{"formula": "orthorhombic CaCl₂(110) grown on rhombohedral KSmS₂(10-14)", "xc": "r²SCAN+rVV10", "work of separation [J/m²]": 0.58, "shortest distance across [Å]": 2.85, "interface dipole [eV]": 1.56}
{"formula": "chalcopyrite MgGeP₂(110) grown on tetragonal CdZnTe₂(100) [zincblende (110)]", "xc": "r²SCAN+rVV10", "work of separation [J/m²]": 0.655, "shortest distance across [Å]": 2.48, "interface dipole [eV]": 0.121}
{"formula": "orthorhombic Ru₂Si(100) grown on rhombohedral SbI₃(01-12)", "xc": "r²SCAN+rVV10", "remark": "this method failed a lab check: work of separation", "work of separation [J/m²]": 2.25}
{"formula": "tetragonal ZrSiS(001) grown on CsCl-type PrHg(100)", "xc": "r²SCAN+rVV10", "work of separation [J/m²]": 1.88, "shortest distance across [Å]": 2.84, "contact potential [eV]": 1.60}
{"formula": "Al₃Sc(111) coating on SnO₂(110)", "xc": "r²SCAN+rVV10", "remark": "this method failed its lab check", "work of separation [J/m²]": 1.96, "work of adhesion (at most twice the metal's surface energy) [J/m²]": 1.96, "contact angle [degrees]": 72}
{"formula": "P-62m Yb3Si5(10-11) on Fm-3m Cu(110), fit 2", "xc": "r²SCAN+rVV10", "work of separation [J/m²]": 2.58, "shortest distance across [Å]": 2.26, "contact potential [eV]": -1.49}
{"formula": "fcc Pt(110) grown on anti-ThCr2Si2-type La₂BiO₂(103), coincidence cell 3", "xc": "r²SCAN+rVV10", "work of separation [J/m²]": 2.35, "shortest distance across [Å]": 2.09, "contact potential [eV]": 1.86}
{"formula": "cubic HfC(100) grown on cubic CoSi₂(111)", "xc": "r²SCAN+rVV10", "work of separation [J/m²]": 2.61, "shortest distance across [Å]": 1.92, "contact potential [eV]": -1.01}